Computed values

crystal & symmetry & case & theory & remark & result \\
\hline
Ca4O3F2 & No. 12 & temp. 600 K & r²SCAN & - & frequency below which phonons contribute 50% of κL in 100 nm grains 108 1/cm; frequency below which phonons contribute 90% of κL in 100 nm grains 241 1/cm \\
NbTcO4 & I41md & - & r²SCAN & - & Bader volume averaged over Nb sites 9.4 Å³; Bader volume averaged over Tc sites 10.9 Å³; Bader volume averaged over O sites 11.9 Å³ \\
Na4NpO2(CO3)3 & No. 9 & - & r2SCAN+U & - & E_form -2.15 eV/atom \\
PbZr3O7 & No. 11 & (100) surface plane, top layer O, then ZrO, from the bulk band edges & r²SCAN & - & surface ionisation energy 5.93 eV \\
Ba7BiTe5 & No. 63 & - & r2SCAN+rVV10 & - & 5p-projected electron count per Ba site in the occupied bands 6.0; occupied Ba 5p band center relative to the Fermi level -14.59 eV; 6s-projected electron count per Bi site in the occupied bands 1.9; occupied Bi 6s band center relative to the Fermi level -10.18 eV; 6p-projected electron count per Bi site in the occupied bands 4.9; occupied Bi 6p band center relative to the Fermi level -1.65 eV \\
cubic Sc2O3 & - & point defect N_O, in the growth environment that most promotes this defect & r2SCAN with HSE06 band edges & further charges may be stable & E_form (EF at midgap) 1.69 eV \\
VNbMoMn & No. 131 & - & SevenNet-l3i5 (machine-learned potential) & - & single-crystal elastic constant C44 40.85 GPa; polycrystalline Poisson's ratio ν (Hill average) 0.406; polycrystalline longitudinal elastic wave velocity vl 5.449 km/s; polycrystalline shear wave velocity 2.164 km/s; Debye characteristic temperature from elastic data 298.1 K \\
Mg7Se6Te & No. 160 & - & MACE-MPA-0 (machine-learned potential) & - & mean atomic volume 28.0 A^3/atom \\
ScHfFeCu & P4mm & - & r²SCAN & - & E_form -0.13 eV/atom \\
Ti3AuAl2 & No. 123 & point defect H_i (q = 0), 24-atom simulation cell, with respect to the elemental phases & rSCAN & doubtful: it includes the strain energy of another functional's geometry & E_form -0.20 eV \\
ZnP & No. 2 & temp. 600 K & r²SCAN & - & wavenumber below which vibrational modes carry 50% of the heat current 55 1/cm; wavenumber below which vibrational modes carry 90% of the heat current 136 1/cm \\
orcelite (Ni5As2) & - & - & r²SCAN & - & 3d-projected local density of states at the Fermi level per eV per nickel atom 0.48; 4s-projected local density of states at the Fermi level per eV per arsenic atom 0.040; 4p-projected local density of states at the Fermi level per eV per arsenic atom 0.24 \\
MgGe2Br6 & No. 12 & - & r2SCAN+rVV10 & - & electron m* (∥ b) 0.32 m₀; effective electron mass at 25° to the [101] direction 0.41 m₀; effective electron mass at 16° to the [10−1] direction 4.5 m₀ \\
MgTaPd2 & No. 123 & - & r²SCAN & - & mean atomic volume 15.8 A^3/atom \\
NaLi2Zr3Rh3Sn3 & No. 44 & - & PBEsol & - & bulk elastic modulus 131 GPa \\
SrCuMg(PO4)2 & P-1 & - & r2SCAN+U & - & average Bader charge of Sr 1.71 e; average Bader charge of Cu 1.29 e; average Bader charge of Mg 1.78 e; average Bader charge of P 3.87 e; average Bader charge of O -1.56 e \\
La2Zn2Ge & No. 12 & - & r²SCAN & - & interband ε2 at 0.5 eV 57; interband ε2 at 0.75 eV 51; interband ε2 at 1 eV 40; interband ε2 at 1.25 eV 30; interband ε2 at 1.5 eV 26; interband ε2 at 2 eV 27 \\
WMoC2 & No. 25 & - & r²SCAN & - & real permittivity ε′ at 633 nm 20; ε″(633 nm) 13 \\
SnGe4Si7 & Cm & -3% biaxial strain in the (010) plane & r²SCAN & - & mean atomic volume 21.1 A^3/atom \\
LaIrGe & No. 198 & - & r²SCAN & - & intensity reflection coefficient at 450 nm 47 %; intensity reflection coefficient at 550 nm 50 %; intensity reflection coefficient at 633 nm 51 %; intensity reflection coefficient at 650 nm 52 % \\
VFe2Pt3 & No. 123 & - & r²SCAN & metallic, and in good metals electrons carry most of the heat & bulk modulus divided by modulus of rigidity 2.04; longitudinal wave speed cL 5.06 km/s; transverse sound velocity 2.76 km/s; average elastic wave velocity vm 3.07 km/s; Debye temperature θD 381 K; minimum lattice thermal conductivity κ_min 1.0 W/mK \\
LaCuSnSe3 & P21/m & - & r2SCAN+rVV10 shifted to the HSE06 gap & - & theoretical blueshift of the absorption onset from the bandgap 0.46 eV; direct absorption onset at α = 10 μm⁻¹ 2.66 eV; direct optical absorption coefficient α at λ = 589 nm 2.3 per μm; ideal solar cell efficiency for a 0.5 μm thick absorber with direct absorption only 17.1 % \\
FeAl on Ge(111) & - & - & r2SCAN with HSE06 band edges & this method failed its lab check & n-SBH 0.42 eV; p-SBH 0.24 eV \\
MgScInTe3 & No. 63 & - & r2SCAN+rVV10 & - & average Bader charge of Mg 1.59 e; average Bader charge of Sc 1.69 e; average Bader charge of In 0.58 e; average Bader charge of Te -1.29 e \\